First-principles data

DFT-r2SCAN predicts that Sr3Mg2 (space group P4/mmm) has a unit cell volume of 410.1 Å³ and a number of atoms in the cell of 10.
optB88-vdW gives CuAu5 (space group P-3m1) a conventional cell volume of 102.8 Å³ and a number of formula units Z of 1.
PET-MAD-S 1.6 (machine-learned potential) predicts that V2TaB6 (space group R-3m) has a volume of the conventional unit cell (hexagonal axes) of 222.2 Å³ and a number of formula units Z of 3.
DFT-HSE06 gives magnesium antimonate (space group Pbcn) a cell volume V (Z = 4) of 405.4 Å³.
MACE-MPA-0 (machine-learned potential) gives Co4GeSi3 (space group R3) a cell volume (hexagonal axes) of 267.2 Å³ and a number of formula units Z of 3.
DFT-r2SCAN predicts that Bi3AsTe6 (space group R3m) has a conventional cell volume (hexagonal axes, Z = 3) of 1038 Å³ and a volume per atom of 34.61 Å³.
DFT-PBEsol predicts that Pb2SSe (space group R-3m) has a volume of the unit cell (hexagonal axes) of 324.2 Å³ and a number of atoms in the cell of 12.
DFT-r2SCAN gives Ga4Pd3PtSr2 (space group P-4m2) a cell volume V of 199.2 Å³, a number of formula units Z of 1 and a volume per atom of 19.92 Å³.
MACE-MPA-0+D3(BJ) (machine-learned potential) predicts that Ca3Sb2S4Te2 (space group R-3m) has a unit-cell volume (hexagonal axes, 33 atoms) of 853.4 Å³.
DFT-PBEsol predicts that Y2Si2Se7 (space group C2/m) has a conventional cell volume (Z = 2) of 601.2 Å³ and a volume per atom of 27.33 Å³.
DFT-PBEsol predicts that TiO2-II (space group Pbcn) has a volume of the unit cell (12 atoms) of 122.0 Å³.
DFT-r2SCAN gives Ge2BiGaTe5 (space group Cm) a unit cell volume of 576.8 Å³ and a number of formula units Z of 2.
B3LYP gives Al2In3P2As3 (space group R3m) a volume of the unit cell (hexagonal axes) of 781.7 Å³, a number of atoms in the cell of 30 and a volume per atom of 26.06 Å³.
PET-OMat-S+D3(BJ) (machine-learned potential) gives mercuric chloride (space group Cmc2_1) a conventional cell volume of 346.3 Å³, a number of atoms in the cell of 12 and a volume per atom of 28.86 Å³.
PET-MAD-S 1.6+D3(BJ) (machine-learned potential) gives Li3LuAs2 (space group C2/m) a unit cell volume (Z = 2) of 194.7 Å³ and a volume per atom of 16.23 Å³.
DFT-r2SCAN predicts that HfTi8C (space group R3m) has a volume of the unit cell (hexagonal axes) of 500.7 Å³, a number of atoms in the cell of 30 and a volume per atom of 16.69 Å³.
r2SCAN+rVV10 predicts that Al11Rb3O18 (space group P2_1/m) has a conventional cell volume (64 atoms) of 759.0 Å³ and a volume per atom of 11.86 Å³.
DFT-r2SCAN gives Rh4Fe3Ge (space group P4/mmm) a unit cell volume of 106.6 Å³ and a number of atoms in the cell of 8.
DFT-r2SCAN predicts that YCrB4 (space group Pbam) has a cell volume V of 236.2 Å³ and a number of atoms in the cell of 24.
r2SCAN+rVV10 predicts that LaNpO2I2 (space group P4mm) has a cell volume of 153.2 Å³, a number of atoms in the cell of 6 and a volume per atom of 25.54 Å³.
r2SCAN+rVV10 predicts that TiPbO4 (space group P2_12_12) has a volume of the conventional unit cell of 141.6 Å³ and a number of atoms in the cell of 12.
DFT-r2SCAN gives In3Ti4Zr2N3 (space group C2/c) a conventional cell volume of 735.4 Å³ and a number of formula units Z of 4.
DFT (LDA) predicts that Si3CGe2 (space group I-4m2) has a unit cell volume (12 atoms) of 197.8 Å³.
DFT-PBEsol gives VNi2Si (space group Pmc2_1) a unit cell volume (8 atoms) of 91.75 Å³.
DFT-r2SCAN predicts that Rb2Pa(BO3)2 (space group R-3m) has a unit-cell volume (hexagonal axes) of 504.9 Å³, a number of formula units Z of 3 and a volume per atom of 15.30 Å³.
r2SCAN+rVV10 predicts that sodium phosphide (space group Fm-3m) has a conventional cell volume (Z = 4) of 327.4 Å³.
DFT-r2SCAN predicts that Sr2SnPtO6 (space group Fm-3m) has a unit cell volume of 519.4 Å³, a number of atoms in the cell of 40 and a volume per atom of 12.99 Å³.
DFT-r2SCAN gives AlCuRu4Mo2 (space group R-3m) a conventional cell volume (hexagonal axes, 24 atoms) of 332.5 Å³.
r2SCAN+rVV10+SOC gives In2YNaBr6 (space group R3) a volume of the conventional unit cell (hexagonal axes) of 995.2 Å³ and a number of atoms in the cell of 30.
PET-OMat-S+D3(BJ) (machine-learned potential) predicts that GaAl2In2BAs6 (space group Cm) has a conventional cell volume of 547.0 Å³ and a number of atoms in the cell of 24.
PET-OMat-S (machine-learned potential) gives double perovskite ReZnBa2O6 a unit-cell volume (Z = 4) of 553.3 Å³.
DFT (LDA) predicts that HfCrC2 (space group I4_1/amd) (remark: doubtful) has a cell volume V (Z = 4) of 161.2 Å³.